Task: estimate the r²SCAN+U result for Ba$_{3}$CrO$_{5}$ (I4/mcm).
Answer: computed direct band gap 1.78 eV

Task: estimate the HSE06+D3 result for NaSbTeSe (Cm).
Answer: computed direct band gap 0.51 eV, D$_{calc}$ 5.30 g/cm^3 and formation energy with respect to competing phases 16 meV per atom

Q: What does DFT-HSE06 give for K$_{3}$VTe$_{2}$S$_{2}$ (Fmm2)?
A: The computed direct band gap is 1.56 eV.

Q: What does DFT-HSE06 give for parapierrotite (TlSb$_{5}$S$_{8}$)?
A: The computed direct band gap is 2.19 eV.